## lanthanum platinum copper boride La2Pt6CuB (R-3m)
r²SCAN results
ε′(633 nm): 2.3
imaginary part of the dielectric constant at a wavelength of 633 nm: 24

## AgCu2TeSe4 (I-42m)
r2SCAN+rVV10 results
ε′(633 nm): 3.2
imaginary part of the dielectric constant at a wavelength of 633 nm: 16

## strontium platinum germanide SrPt3Ge2 (P6_3/mmc)
r²SCAN results
ε′(633 nm): -0.85
imaginary part of the dielectric constant at a wavelength of 633 nm: 9.4

## MgZrCdTl (Pmmm)
r²SCAN results
ε′(633 nm): 6.6
imaginary part of the dielectric constant at a wavelength of 633 nm: 19

## titanium vanadium nitride TiVN (P2_1/c)
r²SCAN results
ε′(633 nm): 4.2
imaginary part of the dielectric constant at a wavelength of 633 nm: 24

## Ba2Pt4GeAs3 (P-4m2)
r²SCAN results
ε′(633 nm): -2.9
imaginary part of the dielectric constant at a wavelength of 633 nm: 12

## Sc4ZrZn intermetallic (P4/mmm)
r²SCAN results
ε′(633 nm): -3.8
imaginary part of the dielectric constant at a wavelength of 633 nm: 13

## Pd2Cu2Zn7 (Imm2)
r²SCAN results
ε′(633 nm): -12
imaginary part of the dielectric constant at a wavelength of 633 nm: 12

## Sc4Mg5Ag2 intermetallic (P2/m)
r²SCAN results
ε′(633 nm): -8.1
imaginary part of the dielectric constant at a wavelength of 633 nm: 14

## calcium aluminum silicide Ca3Al4Si6 (P-3m1)
r²SCAN results
ε′(633 nm): 17
imaginary part of the dielectric constant at a wavelength of 633 nm: 11

## strontium gallium arsenide SrGa2As2 (R-3m)
r2SCAN+rVV10 results
ε′(633 nm): 17
imaginary part of the dielectric constant at a wavelength of 633 nm: 3.7

## Hf5Ru4Zn (P4/mmm)
r²SCAN results
ε′(633 nm): 5.1
imaginary part of the dielectric constant at a wavelength of 633 nm: 26

## Mg4Pd5Sn4 intermetallic (R3m)
r²SCAN results
ε′(633 nm): -11
imaginary part of the dielectric constant at a wavelength of 633 nm: 3.9

## Li3AuGa2 intermetallic (I4_1/amd)
r²SCAN results
ε′(633 nm): -11
imaginary part of the dielectric constant at a wavelength of 633 nm: 7.0

## TaPt9Ga2 (P4/mmm)
r²SCAN results
ε′(633 nm): 17
imaginary part of the dielectric constant at a wavelength of 633 nm: 35

## Ca2Zn5Ge3 (P-4m2)
r²SCAN results
ε′(633 nm): -4.7
imaginary part of the dielectric constant at a wavelength of 633 nm: 29

## Ni2CuZn (I4/mmm)
r²SCAN results
ε′(633 nm): -6.3
imaginary part of the dielectric constant at a wavelength of 633 nm: 18

## YNi2Cu3 intermetallic (P6/mmm)
r²SCAN results
ε′(633 nm): -4.0
imaginary part of the dielectric constant at a wavelength of 633 nm: 17

## zirconium copper germanide ZrCu4Ge2 (P4_2/mnm)
r²SCAN results
ε′(633 nm): 1.7
imaginary part of the dielectric constant at a wavelength of 633 nm: 18

## La8Si5Sb (I-4)
r²SCAN results
ε′(633 nm): 5.6
imaginary part of the dielectric constant at a wavelength of 633 nm: 14

## Pd5Zn3 (Pbam)
r²SCAN results
ε′(633 nm): -8.7
imaginary part of the dielectric constant at a wavelength of 633 nm: 18

## YAuSi2 (Cmcm)
r²SCAN results
ε′(633 nm): 0.71
imaginary part of the dielectric constant at a wavelength of 633 nm: 21

## Cu2AgAu (Cm)
r²SCAN results
ε′(633 nm): -11
imaginary part of the dielectric constant at a wavelength of 633 nm: 6.7

## Y6Te5Se (C2/m)
r2SCAN+rVV10 results
ε′(633 nm): -2.6
imaginary part of the dielectric constant at a wavelength of 633 nm: 5.3

## La6Zn5Sn intermetallic (Cmmm)
r²SCAN results
ε′(633 nm): -5.1
imaginary part of the dielectric constant at a wavelength of 633 nm: 22

## zirconium nickel germanide Zr2NiGe2 (C2/m)
r²SCAN results
ε′(633 nm): 4.4
imaginary part of the dielectric constant at a wavelength of 633 nm: 22

## tungsten germanide W5Ge3 (I4/mcm)
r²SCAN results
ε′(633 nm): 0.02
imaginary part of the dielectric constant at a wavelength of 633 nm: 23

## Ca3LaTl4 (R-3m)
r²SCAN results
ε′(633 nm): -9.1
imaginary part of the dielectric constant at a wavelength of 633 nm: 14

## Hf4AlSn (I422)
r²SCAN results
ε′(633 nm): 5.3
imaginary part of the dielectric constant at a wavelength of 633 nm: 15

## SrAgGa3 intermetallic (I4mm)
r²SCAN results
ε′(633 nm): -14
imaginary part of the dielectric constant at a wavelength of 633 nm: 13

## PrPtSn intermetallic (P-62m)
r²SCAN results
ε′(633 nm): 6.6
imaginary part of the dielectric constant at a wavelength of 633 nm: 25

## SmAuPb intermetallic (P6_3/mmc)
r²SCAN results
ε′(633 nm): -1.1
imaginary part of the dielectric constant at a wavelength of 633 nm: 19